First-principles data

Compound & Symmetry & Method & Remark & Most imaginary phonon frequency [cm-1] & Highest phonon frequency [cm-1] \\
\hline
BaIrF6 & R-3m & DFT-r2SCAN & has imaginary modes & -47 & 633 \\